Ac2Al9 (space group I4/mmm) by DFT (r2SCAN) -> volume of the unit cell 1467 Å³, number of formula units Z 6
zinc-blende SnS by DFT-PBE -> volume of the unit cell 276.7 Å³, number of atoms in the cell 8
GaS (space group Pnnm) by DFT-PBEsol -> volume of the unit cell (8 atoms) 175.8 Å³, volume per atom 21.97 Å³
CaZn2GaSi (space group I4mm) by PET-OMat-S (machine-learned potential) -> volume of the unit cell (10 atoms) 187.3 Å³, volume per atom 18.73 Å³
ordered RbTa0.5Nb0.5O3 (space group Pmm2) by DFT-PBEsol -> volume of the unit cell 132.7 Å³, number of atoms in the cell 10
ordered Ga0.5Al0.5P0.25As0.75 (space group R3m) by DFT-PBEsol -> volume of the unit cell (hexagonal axes, 24 atoms) 530.4 Å³
VNbO4 (space group Cmmm) by PBEsol+U (remark: doubtful: the cell isn't fully relaxed) -> volume of the unit cell (Z = 2) 132.7 Å³
TiGe2 (space group P6222) by HISS -> volume of the unit cell (Z = 3) 138.2 Å³, volume per atom 15.36 Å³
NbRh2Zn (space group I4/mmm) by hybrid DFT (HSE06) -> volume of the unit cell (Z = 2) 115.6 Å³
Ca2Y2Te5 (space group R-3m) by r2SCAN+rVV10 -> volume of the unit cell (hexagonal axes) 910.2 Å³, number of formula units Z 3
Ba3Pt2Zn2As4 (space group P-3m1) by DFT (r2SCAN) -> volume of the unit cell (Z = 1) 277.5 Å³
ReSSe (space group R3m) by rev-vdW-DF2 -> volume of the unit cell (hexagonal axes) 168.4 Å³, number of atoms in the cell 9
Zr3AlN (space group Cmcm) by SevenNet-0 (machine-learned potential) -> volume of the unit cell (20 atoms) 353.2 Å³
Zr5Pb3 (space group P63/mcm) by DFT-PBE -> volume of the unit cell (Z = 2) 381.6 Å³
alpha-Sn (space group Fd-3m) by DFT-PBE -> volume of the unit cell (8 atoms) 294.9 Å³, volume per atom 36.86 Å³
ordered HgS0.25Te0.75 (space group P3m1) by PBEsol+D3(BJ) -> volume of the unit cell 248.7 Å³, number of atoms in the cell 8